Simulation summary

Crystal; Symmetry; Case; lab value; Theory; Remark; Result
AmSe2Br2; C2/m; -; -; r²SCAN+rVV10; -; "formation energy relative to the convex hull 53 meV atom⁻¹; E_coh 3.45 eV/atom; electronic DOS g(EF) 0.60 per eV per atom; γ_band 7.05 mJ/(mol K²); density 6.32 g/cm3; formation energy E_f calculated with spin–orbit coupling (SOC) -1.251 eV/atom"
rhombohedral LaPt2Zn; R-3m; -; -; DFT (r2SCAN); -; "formation energy relative to the convex hull 25 meV atom⁻¹; E_coh 5.19 eV/atom; electronic DOS g(EF) 0.29 per eV per atom; γ_band 2.76 mJ/(mol K²); density 11.93 g/cm3; formation energy E_f calculated with spin–orbit coupling (SOC) -0.956 eV/atom"
(11-20)-oriented hexagonal TaNiGa surface; P-6m2; 4.1 Å thick; -; PBEsol+DMFT; -; γel 5.241 mJ/(mol K²)
cubic RhSn2; Fm-3m; -; -; DFT-PBEsol; -; "lowest Γ-point phonon frequency excluding acoustic modes (imaginary reported as negative) 143.9 cm⁻¹; mean coefficient of linear thermal expansion at T = 300 K 11.09 ppm/K; heat-capacity-weighted average of the mode Grüneisen parameters at 300 K 1.994; heat capacity at constant pressure (300 K) 74.58 J/(mol K); absolute entropy at 298.15 K 117.57 J/(mol K)"
TiCrRhAl; F-43m; -; -; DFT (r2SCAN); -; "formation energy relative to the convex hull 80 meV atom⁻¹; E_coh 4.89 eV/atom; electronic DOS g(EF) 0.79 per eV per atom; γ_band 7.48 mJ/(mol K²); density 6.79 g/cm3"
orthorhombic Fe2Rh3Si; Cmmm; -; -; DFT (r2SCAN); -; "formation energy relative to the convex hull 35 meV atom⁻¹; E_coh 5.51 eV/atom; electronic DOS g(EF) 0.48 per eV per atom; γ_band 6.78 mJ/(mol K²); density 9.48 g/cm3"
a-In0.51Ge0.26Si0.23Ox; -; -; -; r²SCAN+rVV10; a learned potential made the glass; "vibrational entropy at 300 K 2.35 k_B per atom; ZPE 76.6 meV atom⁻¹"
cubic TiOsGa2; F-43m; -; -; PBEsol+DMFT; -; γel 1.928 mJ/(mol K²)
orthorhombic NiAuIn; Imma; -; -; PBEsol+DMFT; -; γel 3.594 mJ/(mol K²)
orthorhombic VMo2; Cmcm; -; -; DFT (r2SCAN); -; "formation energy relative to the convex hull 9 meV atom⁻¹; E_coh 5.43 eV/atom; electronic DOS g(EF) 0.52 per eV per atom; γ_band 3.69 mJ/(mol K²); density 9.10 g/cm3"
orthorhombic TaCrAl; Imma; -; -; DFT (r2SCAN); -; "formation energy relative to the convex hull 57 meV atom⁻¹; E_coh 5.19 eV/atom; electronic DOS g(EF) 0.59 per eV per atom; γ_band 4.17 mJ/(mol K²); density 9.55 g/cm3; formation energy E_f calculated with spin–orbit coupling (SOC) -0.181 eV/atom"
orthorhombic BaMgInAl2; Imm2; -; -; DFT (r2SCAN); -; "formation energy relative to the convex hull 31 meV atom⁻¹; E_coh 2.99 eV/atom; electronic DOS g(EF) 0.35 per eV per atom; γ_band 4.10 mJ/(mol K²); density 4.14 g/cm3"
orthorhombic Sr3Mg4Ga4; Immm; -; -; DFT (r2SCAN); -; "formation energy relative to the convex hull 59 meV atom⁻¹; E_coh 2.47 eV/atom; electronic DOS g(EF) 0.48 per eV per atom; γ_band 12.5 mJ/(mol K²); density 3.64 g/cm3"
Sc2SiS; R-3m; -; -; DFT (r2SCAN); -; "vib. entropy (50 K) 4.0 J/(mol K); vib. entropy (100 K) 22.8 J/(mol K); vib. entropy (200 K) 66.0 J/(mol K); vib. entropy (298 K) 100.0 J/(mol K); vib. entropy (600 K) 165.6 J/(mol K); vib. entropy (1000 K) 215.6 J/(mol K)"
monoclinic Mg2Rh4Ga3; C2/m; -; -; DFT (r2SCAN); -; "formation energy relative to the convex hull 57 meV atom⁻¹; E_coh 4.41 eV/atom; electronic DOS g(EF) 0.29 per eV per atom; γ_band 6.12 mJ/(mol K²); density 8.40 g/cm3"
monoclinic SrGa2O4; P21/c; -; -; DFT (r2SCAN); -; "vib. entropy (50 K) 13.3 J/(mol K); vib. entropy (100 K) 44.8 J/(mol K); vib. entropy (200 K) 104.3 J/(mol K); vib. entropy (298 K) 153.3 J/(mol K); vib. entropy (600 K) 258.3 J/(mol K); vib. entropy (1000 K) 343.7 J/(mol K)"
monoclinic Pr2C2Te; C2/c; -; -; a learned potential, harmonic, at constant volume, without any electrons' part, on a structure that the potential relaxed and DFT didn't; -; harmonic vibrational heat capacity at T = 298 K using a machine-learning force field (MLFF) 105.5 J/(mol K)
monoclinic Ba8Ir2Au; C2/m; -; -; DFT (r2SCAN); -; "formation energy relative to the convex hull 67 meV atom⁻¹; E_coh 3.34 eV/atom; electronic DOS g(EF) 0.66 per eV per atom; γ_band 17.2 mJ/(mol K²); density 5.26 g/cm3; formation energy E_f calculated with spin–orbit coupling (SOC) -0.229 eV/atom"
cubic Ba2PtZrO6; Fm-3m; -; -; DFT (r2SCAN); -; "vib. entropy (50 K) 16 J/(mol K); vib. entropy (100 K) 62 J/(mol K); vib. entropy (200 K) 155 J/(mol K); vib. entropy (298 K) 229 J/(mol K); vib. entropy (600 K) 383 J/(mol K); vib. entropy (1000 K) 506 J/(mol K)"
orthorhombic La7Ga3N2; Cmmm; -; -; DFT (r2SCAN); -; "formation energy relative to the convex hull 65 meV atom⁻¹; E_coh 4.65 eV/atom; electronic DOS g(EF) 0.69 per eV per atom; γ_band 19.6 mJ/(mol K²); density 6.39 g/cm3"
HfNbO4; I-4m2; -; -; PBEsol+DMFT; -; γel 36.996 mJ/(mol K²)
NiSb; -; -; -; DFT (r2SCAN); -; "volume change relative to the constituent elements -18.7 %; formation energy (E_form) -49.2 kJ/mol; energy above the convex hull of competing phases -17.4 kJ/mol; Young's modulus 151 GPa; volume modulus of elasticity 124 GPa; shear modulus G 58 GPa"
orthorhombic MgAu14Sn; Amm2; -; -; DFT (r2SCAN); -; "formation energy relative to the convex hull 50 meV atom⁻¹; E_coh 3.38 eV/atom; electronic DOS g(EF) 0.30 per eV per atom; γ_band 11.4 mJ/(mol K²); density 16.88 g/cm3; formation energy E_f calculated with spin–orbit coupling (SOC) -0.072 eV/atom"
cubic MnRu2As; Fm-3m; -; -; DFT (r2SCAN); -; "formation energy relative to the convex hull 74 meV atom⁻¹; E_coh 4.89 eV/atom; electronic DOS g(EF) 0.44 per eV per atom; γ_band 4.12 mJ/(mol K²); density 10.19 g/cm3"
Ho2CdS4 spinel; -; -; -; r²SCAN+rVV10; -; "vib. entropy (50 K) 31.5 J/(mol K); vib. entropy (100 K) 83.3 J/(mol K); vib. entropy (200 K) 172.2 J/(mol K); vib. entropy (298 K) 233.8 J/(mol K); vib. entropy (600 K) 351.4 J/(mol K); vib. entropy (1000 K) 439.6 J/(mol K)"
monoclinic MgAg6Ga5; C2/m; -; -; DFT (r2SCAN); -; "formation energy relative to the convex hull 55 meV atom⁻¹; E_coh 2.75 eV/atom; electronic DOS g(EF) 0.33 per eV per atom; γ_band 9.2 mJ/(mol K²); density 8.25 g/cm3"
orthorhombic TiNbAl4; Amm2; -; -; PBEsol+DMFT; -; γel 6.612 mJ/(mol K²)
orthorhombic HfRh2Zn; Immm; -; -; PBEsol+DMFT; -; γel 1.936 mJ/(mol K²)
hexagonal ZnO; P63mc; -; ZnO (zincite, P63mc): heat capacity 40.25 J/(mol K) (298 K); DFT (r2SCAN); -; "Cv (T = 50 K) 8.0 J/(mol K); Cv (T = 100 K) 18.2 J/(mol K); Cv (T = 200 K) 32.2 J/(mol K); Cv (T = 298 K) 39.8 J/(mol K); Cv (T = 600 K) 47.0 J/(mol K); Cv (T = 1000 K) 48.8 J/(mol K)"
rhombohedral AgMnIn4S8; R3m; -; -; DFT (r2SCAN); -; "formation energy relative to the convex hull 23 meV atom⁻¹; E_coh 3.54 eV/atom; electronic DOS g(EF) 0.20 per eV per atom; γ_band 6.6 mJ/(mol K²); density 4.69 g/cm3"
NiAl; -; -; -; DFT (r2SCAN); -; "volume change relative to the constituent elements -11.2 %; formation energy (E_form) -130.6 kJ/mol; energy above the convex hull of competing phases -11.0 kJ/mol; Young's modulus 219 GPa; volume modulus of elasticity 177 GPa; shear modulus G 85 GPa"
rhombohedral SrAu2Zn; R-3m; -; -; DFT (r2SCAN); -; "formation energy relative to the convex hull 35 meV atom⁻¹; E_coh 3.14 eV/atom; electronic DOS g(EF) 0.36 per eV per atom; γ_band 3.40 mJ/(mol K²); density 9.70 g/cm3; formation energy E_f calculated with spin–orbit coupling (SOC) -0.615 eV/atom"